First-principles data

Within r2SCAN, CaB12 (Fm-3m) is found to have a unit cell volume of 423.3 Å³ and a number of formula units Z of 4.

YPd2Al3 (P6/mmm) was studied in PET-OMat-S (machine-learned potential), where its volume of the conventional unit cell equals 106.4 Å³, its number of atoms in the cell equals 6 and its volume per atom equals 17.73 Å³.

orthorhombic FeTe2 was studied in TPSS, where its cell volume V (Z = 2) equals 126.3 Å³.

Ti2TaFe (P4/mmm) was studied in PET-OMat-S (machine-learned potential), where its cell volume (Z = 1) equals 61.17 Å³.

Within PBEsol, Ba2Rh (P-3m1) is found to have a unit cell volume of 122.8 Å³, a number of atoms in the cell of 3 and a volume per atom of 40.95 Å³.

Within PBEsol, zincblende BeTe is found to have a unit cell volume (Z = 4) of 176.3 Å³.

RbHS (Cmcm) was studied in PET-OMat-S+D3(BJ) (machine-learned potential), where its conventional cell volume equals 300.7 Å³, its number of atoms in the cell equals 12 and its volume per atom equals 25.06 Å³.

Ta4Ni3Te16 (C2/m) was studied in r²SCAN+rVV10, where its unit-cell volume equals 1220 Å³, its number of atoms in the cell equals 46 and its volume per atom equals 26.53 Å³.

MnP-type CoP was studied in LDA, where its volume of the unit cell equals 87.08 Å³ and its number of atoms in the cell equals 8.

Within HSE06, Mg3Pb4Se7 (C2/m) is found to have a unit cell volume (28 atoms) of 722.9 Å³ and a volume per atom of 25.82 Å³.

Within r2SCAN, CuMg30NbO32 (P4/mmm) is found to have a unit cell volume of 604.8 Å³ and a number of formula units Z of 1.

Sc5PdPt4 (P4/mmm) was studied in r2SCAN, where its cell volume V equals 177.5 Å³ and its number of atoms in the cell equals 10.